Computed values

1. Hf₂OsAl₃ (space group #194): PET-OMAD-S (machine-learned potential) unit cell volume (Z = 2) 197.2 Å³
2. Ti₆SiGe₅ (space group #5): r2SCAN unit cell volume (Z = 2) 378.6 Å³